Task: estimate the TASK result for FePO in P2₁/c.
Answer: magnetic moment per atom 0.33 μB per atom

Task: estimate the DFT-r2SCAN result for CaMg2BiN in P4/mmm.
Answer: small-sphere absorption in water over the 400–700 nm range 6.9 μm²/μm³ and small-sphere absorption in water over the 700–1350 nm range 2.8 μm²/μm³

Task: estimate the DFT-HSE06 result for LiNaSe in Pnma.
Answer: calculated band gap 3.49 eV

Task: estimate the r2SCAN+rVV10 result for Cu₂C₄N₂H₄SI₂ in P1̄.
Answer: dE_g/dP 29.7 meV/GPa, calculated band-gap deformation potential dE_g/d ln V -0.51 eV, calculated volume deformation potential of the minimum direct band gap -0.64 eV and K 17.3 GPa

Q: What does DFT-r2SCAN give for Rh₂YBa₃O₉ in P3̄m1?
A: The Ba 5p orbital occupancy per atom is 5.9, the occupied Ba 5p band center relative to the Fermi level is -11.47 eV, the Y 4d orbital occupancy per atom is 1.4, the occupied Y 4d band center relative to the Fermi level is -3.61 eV, the Rh 4d orbital occupancy per atom is 6.8 and the occupied Rh 4d band center relative to the Fermi level is -4.09 eV.

Q: What does DFT-r2SCAN give for Cu2InGaS4 in I-4?
A: The elastic constant C11 is 104 GPa, the elastic constant C12 is 64.9 GPa, the elastic constant C13 is 67.0 GPa, the elastic constant C33 is 107 GPa, the elastic constant C44 is 45.1 GPa and the elastic constant C66 is 44.5 GPa.

Task: estimate the DFT-r2SCAN result for the (001) InAu₃Ca₃ surface in Cmcm.
Answer: E_vac − EF 3.61 eV

Task: estimate the r2SCAN+rVV10 result for C16H12Br2N4O2 in P-1.
Answer: N 2p orbital occupancy per atom 3.4, centroid of the occupied N 2p PDOS (E_VBM = 0) -4.94 eV, Br 4p orbital occupancy per atom 5.0 and centroid of the occupied Br 4p PDOS (E_VBM = 0) -2.78 eV